DFT results

r²SCAN+U shifted to the HSE06 gap predicts that CsSrVF$_{6}$ (space group Imma) has a long-wavelength refractive index of 1.48, an ion-clamped dielectric constant of 2.19, a n at 589 nm of 1.49, a birefringence in the long-wavelength limit of 0.038, a birefringence at a wavelength of 589 nm of 0.040 and an Abbe number V$_{d}$ of 79.
r²SCAN shifted to the HSE06 gap gives RaPb$_{2}$BrF$_{5}$ (space group P4/nmm) a long-wavelength refractive index of 1.89, an ion-clamped dielectric constant of 3.56, a n at 589 nm of 1.93, a birefringence in the long-wavelength limit of 0.039, a birefringence at a wavelength of 589 nm of 0.048 and an Abbe number V$_{d}$ of 27.
r²SCAN shifted to the HSE06 gap gives Sr$_{2}$LaBiO$_{6}$ (space group R$\bar{3}$) a long-wavelength refractive index of 1.98, an ion-clamped dielectric constant of 3.92, a n at 589 nm of 2.03, a birefringence in the long-wavelength limit of 0.031, a birefringence at a wavelength of 589 nm of 0.033 and an Abbe number V$_{d}$ of 24.
r²SCAN+rVV10 shifted to the HSE06 gap gives C32H22F10N2O6 (space group P-1) a long-wavelength refractive index of 1.74, an ion-clamped dielectric constant of 3.04, a n at 589 nm of 1.80, a birefringence in the long-wavelength limit of 0.426, a birefringence at a wavelength of 589 nm of 0.512 and an Abbe number V$_{d}$ of 15.
r²SCAN shifted to the HSE06 gap + spin-orbit coupling gives TlNpO$_{3}$(TeO$_{3}$) (space group P1) a long-wavelength refractive index of 2.05, an ion-clamped dielectric constant of 4.20, a n at 589 nm of 2.16, a birefringence in the long-wavelength limit of 0.252, a birefringence at a wavelength of 589 nm of 0.336 and a photon energy at which the direct absorption coefficient reaches 1 μm⁻¹ of 2.46 eV.
r²SCAN+rVV10 shifted to the HSE06 gap gives Rb$_{2}$NaUTe$_{4}$ (space group P2/m) a long-wavelength refractive index of 2.63, an ion-clamped dielectric constant of 6.94, a n at 589 nm of 2.48, a birefringence in the long-wavelength limit of 0.426, a birefringence at a wavelength of 589 nm of 0.596 and a photon energy at which the direct absorption coefficient reaches 1 μm⁻¹ of 1.06 eV.
r²SCAN shifted to the HSE06 gap gives Rb2PbSi2O7 (space group C2/c) a long-wavelength refractive index of 1.76, an ion-clamped dielectric constant of 3.09, a n at 589 nm of 1.79, a birefringence in the long-wavelength limit of 0.012, a birefringence at a wavelength of 589 nm of 0.014 and an Abbe number V$_{d}$ of 31.
r²SCAN shifted to the HSE06 gap predicts that TlBi$_{3}$O$_{4}$I$_{2}$ (space group Amm2) has a long-wavelength refractive index of 2.48, an ion-clamped dielectric constant of 6.14, a n at 589 nm of 2.65, a birefringence in the long-wavelength limit of 0.150, a birefringence at a wavelength of 589 nm of 0.200 and a photon energy at which the direct absorption coefficient reaches 1 μm⁻¹ of 3.00 eV.
r²SCAN+U shifted to the HSE06 gap predicts that NiMoO(PO4)2 (space group Pnma) has a long-wavelength refractive index of 1.98, an ion-clamped dielectric constant of 3.93, a n at 589 nm of 2.14, a birefringence in the long-wavelength limit of 0.196, a birefringence at a wavelength of 589 nm of 0.378 and a photon energy at which the direct absorption coefficient reaches 1 μm⁻¹ of 2.42 eV.
r²SCAN+rVV10 shifted to the HSE06 gap predicts that C$_{2}$H$_{3}$N$_{5}$O$_{2}$ (space group P2$_{1}$2$_{1}$2$_{1}$) has a long-wavelength refractive index of 1.78, an ion-clamped dielectric constant of 3.17, a n at 589 nm of 1.82, a birefringence in the long-wavelength limit of 0.411, a birefringence at a wavelength of 589 nm of 0.456 and an Abbe number V$_{d}$ of 29.
r²SCAN shifted to the HSE06 gap gives Ba$_{4}$Bi$_{3}$SbO$_{12}$ (space group C2/m) a long-wavelength refractive index of 2.41, an ion-clamped dielectric constant of 5.78, a n at 589 nm of 2.94, a birefringence in the long-wavelength limit of 0.054, a birefringence at a wavelength of 589 nm of 0.222 and a photon energy at which the direct absorption coefficient reaches 1 μm⁻¹ of 1.72 eV.
r²SCAN+rVV10 shifted to the HSE06 gap predicts that NbCl$_{5}$ (space group P2$_{1}$/c) has a long-wavelength refractive index of 2.10, an ion-clamped dielectric constant of 4.43, a n at 589 nm of 2.23, a birefringence in the long-wavelength limit of 0.144, a birefringence at a wavelength of 589 nm of 0.194 and an Abbe number V$_{d}$ of 11.
r²SCAN shifted to the HSE06 gap gives Ca4GeSi (space group R-3m) a long-wavelength refractive index of 3.17, an ion-clamped dielectric constant of 10.1, a n at 589 nm of 2.99, a birefringence in the long-wavelength limit of 0.000, a birefringence at a wavelength of 589 nm of 0.007 and a photon energy at which the direct absorption coefficient reaches 1 μm⁻¹ of 1.03 eV.
r²SCAN shifted to the HSE06 gap + spin-orbit coupling gives FrNaPo (space group P4/nmm) a long-wavelength refractive index of 2.32, an ion-clamped dielectric constant of 5.38, a n at 589 nm of 2.52, a birefringence in the long-wavelength limit of 0.004, a birefringence at a wavelength of 589 nm of 0.039 and a photon energy at which the direct absorption coefficient reaches 1 μm⁻¹ of 1.31 eV.
r²SCAN+rVV10 shifted to the HSE06 gap gives UY2NaS6 (space group R3) a long-wavelength refractive index of 2.30, an ion-clamped dielectric constant of 5.28, a n at 589 nm of 2.42, a birefringence in the long-wavelength limit of 0.008, a birefringence at a wavelength of 589 nm of 0.007 and an Abbe number V$_{d}$ of 14.
r²SCAN+rVV10 shifted to the HSE06 gap gives K$_{2}$Ag$_{2}$BaCl$_{6}$ (space group C2/m) a long-wavelength refractive index of 1.67, an ion-clamped dielectric constant of 2.80, a n at 589 nm of 1.70, a birefringence in the long-wavelength limit of 0.060, a birefringence at a wavelength of 589 nm of 0.065 and an Abbe number V$_{d}$ of 37.